First-principles data

When hexagonal Y2O2(CN2) [P63/mmc] is calculated with r2SCAN meta-GGA, the density is 4.26 g/cc, the decomposition energy ΔEd (compound minus competing phases) is -65 meV atom⁻¹ and the cohesion energy is 6.84 eV per atom. We ran r2SCAN meta-GGA on rhombohedral Ca2TiSnO6 [R3] and found that its density is 4.77 g/cc, its decomposition energy ΔEd (compound minus competing phases) is 31 meV atom⁻¹ and its cohesion energy is 5.86 eV per atom. When cubic Ba2MgCl6 [Fm-3m] is calculated with r2SCAN meta-GGA, the density is 3.70 g/cc, the decomposition energy ΔEd (compound minus competing phases) is 65 meV atom⁻¹ and the cohesion energy is 4.13 eV per atom. We ran r²SCAN+rVV10 on rhombohedral CsLaTe2 [R-3m] and found that its density is 5.10 g/cc, its decomposition energy ΔEd (compound minus competing phases) is -110 meV atom⁻¹ and its cohesion energy is 4.26 eV per atom. When Ga4SiP2S [I-4] is calculated with r2SCAN meta-GGA, the density is 3.98 g/cc, the decomposition energy ΔEd (compound minus competing phases) is 36 meV atom⁻¹ and the cohesion energy is 3.64 eV per atom. We ran r2SCAN meta-GGA on tetragonal LaLu7Ir8 [P4/mmm] and found that its density is 15.81 g/cc, its decomposition energy ΔEd (compound minus competing phases) is 33 meV atom⁻¹, its cohesion energy is 6.66 eV per atom and its density of states at the Fermi level is 0.28 per eV per atom. In experiments on AgBr (Fm-3m), the cohesive energy is 118.7 kcal/mol (298 K). In experiments on AgBr (face centered cubic, Fm-3m), the density is 6.47 g/cm³. We ran r2SCAN meta-GGA on hexagonal AgBr [P63/mmc] and found that its density is 6.39 g/cc, its decomposition energy ΔEd (compound minus competing phases) is -50 meV atom⁻¹ and its cohesion energy is 2.55 eV per atom. We ran DFT (PBE) on orthorhombic Sc4Ti2GeSi3 [Amm2] and found that its density is 3.92 g/cc, its decomposition energy ΔEd (compound minus competing phases) is 95 meV atom⁻¹, its cohesion energy is 5.16 eV per atom and its density of states at the Fermi level is 1.22 per eV per atom. We ran r2SCAN meta-GGA on monoclinic PtRhF8 [C2] and found that its density is 5.89 g/cc and its cohesion energy is 3.36 eV per atom. We ran DFT (PBEsol) on Ti3N2H [R3m] and found that its density is 5.09 g/cc and its density of states at the Fermi level is 0.40 per eV per atom. When Ho3Au4 [R-3] is calculated with DFT (PBE), the density is 13.62 g/cc, the decomposition energy ΔEd (compound minus competing phases) is 10 meV atom⁻¹ and the density of states at the Fermi level is 0.50 per eV per atom. When cubic MgOs2Si [Fm-3m] is calculated with DFT (PBE), the density is 13.15 g/cc, the decomposition energy ΔEd (compound minus competing phases) is 228 meV atom⁻¹, the cohesion energy is 5.70 eV per atom and the density of states at the Fermi level is 0.67 per eV per atom. When BaN2 [P3121] is calculated with r2SCAN meta-GGA, the density is 4.93 g/cc, the cohesion energy is 4.54 eV per atom and the density of states at the Fermi level is 0.22 per eV per atom. When LiNi3B2 [Cccm] is calculated with DFT (PBE), the density is 5.77 g/cc, the decomposition energy ΔEd (compound minus competing phases) is 47 meV atom⁻¹, the cohesion energy is 5.03 eV per atom and the density of states at the Fermi level is 0.36 per eV per atom. Experiment gives NiHg (AuCu (L1_0) type, P4/mmm) a density of 15.4 g/cm³ (X-ray density, X-ray diffraction). When cubic NiHg [Pm-3m] is calculated with r2SCAN meta-GGA, the density is 14.31 g/cc, the decomposition energy ΔEd (compound minus competing phases) is 234 meV atom⁻¹, the cohesion energy is 2.33 eV per atom and the density of states at the Fermi level is 0.58 per eV per atom. In the lab, Sm3CuSiS7 (P63) shows a density of 5.143 g/cm³ (hexagonal, calculated from X-ray cell). We ran r²SCANh on hexagonal Sm3CuSiS7 [P63] and found that its density is 5.07 g/cc and its decomposition energy ΔEd (compound minus competing phases) is -53 meV atom⁻¹. We ran r2SCAN meta-GGA on Gd2Be2O5 [C2/c] and found that its density is 7.26 g/cc, its decomposition energy ΔEd (compound minus competing phases) is 55 meV atom⁻¹ and its cohesion energy is 6.65 eV per atom. We ran r²SCAN+rVV10 on triclinic Ba2SbBSe5 [P-1] and found that its density is 4.77 g/cc, its decomposition energy ΔEd (compound minus competing phases) is 27 meV atom⁻¹ and its cohesion energy is 4.23 eV per atom. We ran r2SCAN meta-GGA on trigonal Sn2As12P7 [P-3] and found that its density is 4.76 g/cc, its cohesion energy is 3.03 eV per atom and its density of states at the Fermi level is 0.20 per eV per atom. We ran DFT (PBE) on tetragonal MgC2N4H2 [P-4] and found that its density is 1.11 g/cc and its cohesion energy is 5.01 eV per atom. In experiments on CsPbCl3 (Pnma), the density is 4.24 g/cm³ (orthorhombic, 298 K). We ran DFT (PBE) on γ-CsPbCl3 and found that its density is 4.17 g/cc, its decomposition energy ΔEd (compound minus competing phases) is 12 meV atom⁻¹ and its cohesion energy is 3.16 eV per atom. When HfBe2 (P6/mmm) is measured, the density is 8.322 g/cm³ (X-ray density). When hexagonal HfBe2 [P63/mmc] (no spin) is calculated with r2SCAN meta-GGA, the density is 8.57 g/cc, the cohesion energy is 4.75 eV per atom and the density of states at the Fermi level is 0.70 per eV per atom. We ran r²SCAN+rVV10 on FrCs3Cl4 [Im-3m] and found that its density is 4.57 g/cc and its decomposition energy ΔEd (compound minus competing phases) is 2 meV atom⁻¹. When tetragonal Ag3PSe4 [I-42m] is calculated with r²SCAN+rVV10, the density is 5.64 g/cc, the decomposition energy ΔEd (compound minus competing phases) is 41 meV atom⁻¹ and the cohesion energy is 3.09 eV per atom.